DFT results

Fe2OF3 in Cmcm | hybrid DFT (HSE06) | calculated smallest direct gap 2.85 eV
VSrO3 in P21/m | hybrid DFT (HSE06) | calculated smallest direct gap 2.56 eV